Simulation summary

Compound, Symmetry, Functional, Result
KAg3ZrSeS3, R3m, DFT-HSE06, "unit-cell volume (hexagonal axes, Z = 3) 761.8 Å³; volume per atom 28.22 Å³"
MgCd₄S₅, R3m, mBEEF, cell volume (hexagonal axes) 753.9 Å³; number of formula units Z 3; volume per atom 25.13 Å³
ZrRhAg2, I4/mmm, DFT-r2SCAN, unit cell volume 135.8 Å³; number of formula units Z 2
TaHfWC₃, I4mm, PET-OMat-S (machine-learned potential), unit cell volume (12 atoms) 136.1 Å³
Hf₃ZrN₂, Cc, PET-OMat-S (machine-learned potential), volume of the conventional unit cell 375.9 Å³; number of atoms in the cell 24
MgLaTiO4, I4mm, SevenNet-0 (machine-learned potential), unit-cell volume 181.7 Å³; number of formula units Z 2; volume per atom 12.98 Å³
HfSe₂BrCl, P1, rVV10, volume of the conventional unit cell (Z = 2) 269.1 Å³; volume per atom 26.91 Å³
Ga₂AsSb, P3m1, DFT-PBE, unit-cell volume 107.4 Å³; number of formula units Z 1
Co2Pt, Immm, DFT-r2SCAN, unit-cell volume (6 atoms) 75.18 Å³
U₉C₃P₂S₄, P31m, DFT-r2SCAN, unit-cell volume (18 atoms) 361.8 Å³; volume per atom 20.10 Å³
Y₃Ag₃Ga₈, Immm, DFT-PBEsol, conventional cell volume 512.4 Å³; number of atoms in the cell 28
TiWS₂Se₂, P3̄m1, r²SCAN+rVV10, conventional cell volume (6 atoms) 118.2 Å³
Sc₆Cu₇Zn₁₆, Fm3̄m, DFT-r2SCAN, volume of the conventional unit cell 1737 Å³; number of formula units Z 4
TiS₂Br₂, C2/m, rev-vdW-DF2, volume of the conventional unit cell (20 atoms) 480.1 Å³
ScSn₃Ge₄, Pm3̄m, DFT-r2SCAN, volume of the unit cell (Z = 1) 185.7 Å³
Ra₂P, P3̄m1, r²SCAN+D4, unit cell volume 164.7 Å³; number of formula units Z 1
wurtzite magnesium telluride, -, DFT-r2SCAN, unit-cell volume (Z = 2) 135.3 Å³; volume per atom 33.83 Å³
NbIr₅, Cmmm, DFT-HSE06, unit-cell volume (12 atoms) 173.4 Å³; volume per atom 14.45 Å³
CaSnGeO₅, C2/c, DFT-HSE06, conventional cell volume 413.4 Å³; number of formula units Z 4
Ag₂MgGeSe₂S₂, C2, DFT-r2SCAN, unit cell volume 384.3 Å³; number of atoms in the cell 16
NbVBr₆, Fm3̄m, MS0, volume of the conventional unit cell (32 atoms) 1123 Å³
K₃Fe₂F₇, I4/mmm, PBE+U, unit-cell volume (Z = 2) 381.4 Å³
pyrite-type GeN2, Pa-3, optB88-vdW, volume of the unit cell (12 atoms) 108.6 Å³
LaOs2Si2, I4/mmm, DFT-r2SCAN, unit-cell volume (Z = 2) 179.6 Å³; volume per atom 17.96 Å³
Mg₂ZnAl, Pm, DFT-r2SCAN, unit-cell volume (Z = 1) 74.02 Å³
CaIBr (calcium bromide iodide), P2₁/c, r²SCAN+rVV10, unit cell volume 387.8 Å³; number of atoms in the cell 12
CeSeF, P4/nmm, SevenNet-0 (machine-learned potential), cell volume V (Z = 2) 120.7 Å³
Mg₁₅Mo₄O₂₁, P6₃/mcm, r²SCAN+U, cell volume V 806.4 Å³; number of formula units Z 2; volume per atom 10.08 Å³
Sc₃ZnO, Pm3̄m, DFT-r2SCAN, cell volume 82.30 Å³; number of formula units Z 1
Na₂AlH₅, P4/mmm, DFT-PBEsol, unit cell volume 96.15 Å³; number of atoms in the cell 8
Cs₆AuH₃F₂, C2/m, r²SCAN+rVV10, volume of the unit cell (Z = 2) 757.4 Å³; volume per atom 31.56 Å³
Sc₂SeTe₂, R3̄m, PBE+D3(BJ), "volume of the conventional unit cell (hexagonal axes, Z = 3) 388.5 Å³; volume per atom 25.90 Å³"